Simulation summary

DFT-r2SCAN gives SnMg2O4 (Pbam) a phonon contribution to the Helmholtz free energy (T = 50 K) of 71 meV per atom, a phonon contribution to the Helmholtz free energy (T = 100 K) of 70 meV per atom, a phonon contribution to the Helmholtz free energy (T = 200 K) of 64 meV per atom, a phonon contribution to the Helmholtz free energy (T = 298 K) of 50 meV per atom, a phonon contribution to the Helmholtz free energy (T = 600 K) of -26 meV per atom and a phonon contribution to the Helmholtz free energy (T = 1000 K) of -182 meV per atom. DFT-r2SCAN gives Zn4O3S (I-42m) a phonon contribution to the Helmholtz free energy (T = 50 K) of 53 meV per atom, a phonon contribution to the Helmholtz free energy (T = 100 K) of 50 meV per atom, a phonon contribution to the Helmholtz free energy (T = 200 K) of 38 meV per atom, a phonon contribution to the Helmholtz free energy (T = 298 K) of 18 meV per atom, a phonon contribution to the Helmholtz free energy (T = 600 K) of -85 meV per atom and a phonon contribution to the Helmholtz free energy (T = 1000 K) of -277 meV per atom. DFT-r2SCAN gives CuSr2O2Cl2 (I4/mmm) a phonon contribution to the Helmholtz free energy (T = 50 K) of 40 meV per atom, a phonon contribution to the Helmholtz free energy (T = 100 K) of 37 meV per atom, a phonon contribution to the Helmholtz free energy (T = 200 K) of 22 meV per atom, a phonon contribution to the Helmholtz free energy (T = 600 K) of -122 meV per atom and a phonon contribution to the Helmholtz free energy (T = 1000 K) of -338 meV per atom. DFT-r2SCAN predicts that Nb3CoS6 (P6322) has a phonon contribution to the Helmholtz free energy (T = 50 K) of 48 meV per atom, a phonon contribution to the Helmholtz free energy (T = 100 K) of 46 meV per atom, a phonon contribution to the Helmholtz free energy (T = 200 K) of 35 meV per atom, a phonon contribution to the Helmholtz free energy (T = 298 K) of 16 meV per atom, a phonon contribution to the Helmholtz free energy (T = 600 K) of -86 meV per atom and a phonon contribution to the Helmholtz free energy (T = 1000 K) of -278 meV per atom. DFT-r2SCAN gives Al2Si2O7 (C2/c) a phonon contribution to the Helmholtz free energy (T = 50 K) of 100 meV per atom, a phonon contribution to the Helmholtz free energy (T = 100 K) of 100 meV per atom, a phonon contribution to the Helmholtz free energy (T = 200 K) of 95 meV per atom, a phonon contribution to the Helmholtz free energy (T = 298 K) of 86 meV per atom, a phonon contribution to the Helmholtz free energy (T = 600 K) of 27 meV per atom and a phonon contribution to the Helmholtz free energy (T = 1000 K) of -102 meV per atom. DFT-r2SCAN gives V4HfS8 (P63/mmc) a phonon contribution to the Helmholtz free energy (T = 50 K) of 49 meV per atom, a phonon contribution to the Helmholtz free energy (T = 100 K) of 47 meV per atom, a phonon contribution to the Helmholtz free energy (T = 200 K) of 37 meV per atom, a phonon contribution to the Helmholtz free energy (T = 298 K) of 17 meV per atom, a phonon contribution to the Helmholtz free energy (T = 600 K) of -83 meV per atom and a phonon contribution to the Helmholtz free energy (T = 1000 K) of -273 meV per atom. DFT-r2SCAN predicts that Na2Cu3Ge4O12 (P-1) has a phonon contribution to the Helmholtz free energy (T = 50 K) of 69 meV per atom, a phonon contribution to the Helmholtz free energy (T = 100 K) of 67 meV per atom, a phonon contribution to the Helmholtz free energy (T = 200 K) of 57 meV per atom, a phonon contribution to the Helmholtz free energy (T = 298 K) of 40 meV per atom, a phonon contribution to the Helmholtz free energy (T = 600 K) of -49 meV per atom and a phonon contribution to the Helmholtz free energy (T = 1000 K) of -221 meV per atom. DFT-r2SCAN predicts that Cd2OS (I-42d) has a phonon contribution to the Helmholtz free energy (T = 50 K) of 39 meV per atom, a phonon contribution to the Helmholtz free energy (T = 100 K) of 34 meV per atom, a phonon contribution to the Helmholtz free energy (T = 200 K) of 14 meV per atom, a phonon contribution to the Helmholtz free energy (T = 298 K) of -15 meV per atom, a phonon contribution to the Helmholtz free energy (T = 600 K) of -146 meV per atom and a phonon contribution to the Helmholtz free energy (T = 1000 K) of -378 meV per atom. DFT-r2SCAN predicts that Mg5BaSi3 (Cmcm) has a phonon contribution to the Helmholtz free energy (T = 50 K) of 37 meV per atom, a phonon contribution to the Helmholtz free energy (T = 100 K) of 34 meV per atom, a phonon contribution to the Helmholtz free energy (T = 200 K) of 18 meV per atom, a phonon contribution to the Helmholtz free energy (T = 298 K) of -8 meV per atom, a phonon contribution to the Helmholtz free energy (T = 600 K) of -129 meV per atom and a phonon contribution to the Helmholtz free energy (T = 1000 K) of -349 meV per atom. DFT-r2SCAN predicts that Er3BeCrS7 (P63) has a phonon contribution to the Helmholtz free energy (T = 50 K) of 43 meV per atom, a phonon contribution to the Helmholtz free energy (T = 100 K) of 40 meV per atom, a phonon contribution to the Helmholtz free energy (T = 200 K) of 25 meV per atom, a phonon contribution to the Helmholtz free energy (T = 298 K) of 0.0 meV per atom, a phonon contribution to the Helmholtz free energy (T = 600 K) of -116 meV per atom and a phonon contribution to the Helmholtz free energy (T = 1000 K) of -328 meV per atom. DFT-r2SCAN gives IrLaO3 (Pnma) a phonon contribution to the Helmholtz free energy (T = 50 K) of 57 meV per atom, a phonon contribution to the Helmholtz free energy (T = 100 K) of 55 meV per atom, a phonon contribution to the Helmholtz free energy (T = 200 K) of 44 meV per atom, a phonon contribution to the Helmholtz free energy (T = 298 K) of 24 meV per atom, a phonon contribution to the Helmholtz free energy (T = 600 K) of -74 meV per atom and a phonon contribution to the Helmholtz free energy (T = 1000 K) of -261 meV per atom.